{"formula": "Ta4W", "sg": "C2/m", "xc": "MACE-MPA-0 (machine-learned potential)", "unit-cell volume [Å³]": 177.4, "number of atoms in the cell": 10}
{"formula": "Ta2NbReSe8", "sg": "Pmm2", "xc": "rev-vdW-DF2", "unit-cell volume [Å³]": 257.7, "number of formula units Z": 1, "volume per atom [Å³]": 21.47}
{"formula": "MnP-type PdSi", "sg": "Pnma", "xc": "SevenNet-l3i5 (machine-learned potential)", "unit-cell volume [Å³]": 121.1, "number of formula units Z": 4}
{"formula": "LuY2Mg3N3O3", "sg": "C2/m", "xc": "HISS", "unit-cell volume [Å³]": 295.0, "number of atoms in the cell": 24}
{"formula": "Na2Sr2Ti4VSi2O16(PO4)", "sg": "C2", "xc": "r²SCAN", "unit-cell volume (64 atoms) [Å³]": 769.9, "volume per atom [Å³]": 12.03}
{"formula": "Sn4PbS5", "sg": "I4/mmm", "xc": "SCAN", "unit-cell volume (20 atoms) [Å³]": 496.8, "volume per atom [Å³]": 24.84}
{"formula": "InAgAuPd", "sg": "F-43m", "xc": "MACE-MPA-0 (machine-learned potential)", "unit-cell volume (16 atoms) [Å³]": 289.0}
{"formula": "SiN2O7", "sg": "P-1", "xc": "r²SCAN+rVV10", "unit-cell volume [Å³]": 1027, "number of formula units Z": 8}
{"formula": "HgY", "sg": "Pm-3m", "xc": "BLYP", "unit-cell volume [Å³]": 52.87, "number of formula units Z": 1, "volume per atom [Å³]": 26.44}
{"formula": "GaSc3N4", "sg": "Pm-3m", "xc": "r²SCAN+rVV10", "unit-cell volume [Å³]": 87.36, "number of atoms in the cell": 8, "volume per atom [Å³]": 10.92}
{"formula": "In2CuPSe2", "sg": "I-4m2", "xc": "SevenNet-0 (machine-learned potential)", "unit-cell volume (12 atoms) [Å³]": 308.4, "volume per atom [Å³]": 25.70}
{"formula": "Cu7Si", "sg": "Fm-3m", "xc": "MACE-MPA-0 (machine-learned potential)", "unit-cell volume (Z = 4) [Å³]": 381.6}
{"formula": "Fe2CaO4", "sg": "C222_1", "xc": "PBE", "unit-cell volume (Z = 4) [Å³]": 438.2}
{"formula": "Pd2Y7S2", "sg": "Imm2", "xc": "PET-OMat-S (machine-learned potential)", "unit-cell volume [Å³]": 542.2, "number of formula units Z": 2}
{"formula": "AlInB2N4", "sg": "Cm", "xc": "r²SCAN", "unit-cell volume (16 atoms) [Å³]": 161.2, "volume per atom [Å³]": 10.07}
{"formula": "A15 IrV3", "sg": "Pm-3n", "xc": "PBE", "unit-cell volume (Z = 2) [Å³]": 109.3}